Simulation summary

r²SCAN+rVV10 shifted to the HSE06 gap run on ZrCe2Sr3P6 in C2/m finished: refractive index at long wavelengths = 3.67, electronic permittivity = 13.5, refractive index at 589 nm = 3.20, birefringence at long wavelengths = 0.459, birefringence at 589 nm = 0.324, onset of direct absorption at 1 per μm = 1.28 eV
r²SCAN shifted to the HSE06 gap run on CsCuH2 in R-3m finished: refractive index at long wavelengths = 2.16, electronic permittivity = 4.68, refractive index at 589 nm = 2.47, birefringence at long wavelengths = 0.056, birefringence at 589 nm = 0.115, onset of direct absorption at 1 per μm = 1.81 eV
r²SCAN+rVV10 shifted to the HSE06 gap run on Ca2PbSnCl8 in P2/m finished: refractive index at long wavelengths = 1.89, electronic permittivity = 3.56, refractive index at 589 nm = 1.94, birefringence at long wavelengths = 0.037, birefringence at 589 nm = 0.040, Abbe number = 23
r²SCAN shifted to the HSE06 gap run on TcCeSr2O6 in P21/c finished: refractive index at long wavelengths = 2.21, electronic permittivity = 4.89, refractive index at 589 nm = 2.34, birefringence at long wavelengths = 0.005, birefringence at 589 nm = 0.006, onset of direct absorption at 1 per μm = 2.87 eV
r²SCAN shifted to the HSE06 gap run on KLuSe2O8 in R-3 finished: refractive index at long wavelengths = 1.69, electronic permittivity = 2.84, refractive index at 589 nm = 1.70, birefringence at long wavelengths = 0.017, birefringence at 589 nm = 0.018, Abbe number = 55
r²SCAN+rVV10 shifted to the HSE06 gap run on HgNiPaSe3 in P-1 finished: refractive index at long wavelengths = 3.21, electronic permittivity = 10.3, refractive index at 589 nm = 3.02, birefringence at long wavelengths = 0.678, birefringence at 589 nm = 0.576, onset of direct absorption at 1 per μm = 1.22 eV
r²SCAN+rVV10 shifted to the HSE06 gap run on PaBeCsS4 in P21/m finished: refractive index at long wavelengths = 2.52, electronic permittivity = 6.35, refractive index at 589 nm = 3.07, birefringence at long wavelengths = 0.237, birefringence at 589 nm = 0.925, onset of direct absorption at 1 per μm = 2.05 eV
r²SCAN shifted to the HSE06 gap run on hafnium oxysulfide in P4/nmm finished: refractive index at long wavelengths = 2.82, electronic permittivity = 7.95, refractive index at 589 nm = 2.99, birefringence at long wavelengths = 0.051, birefringence at 589 nm = 0.079, onset of direct absorption at 1 per μm = 2.81 eV
r²SCAN shifted to the HSE06 gap run on Ga2In3F9 in R-3c finished: refractive index at long wavelengths = 1.79, electronic permittivity = 3.20, refractive index at 589 nm = 1.85, birefringence at long wavelengths = 0.022, birefringence at 589 nm = 0.024, Abbe number = 18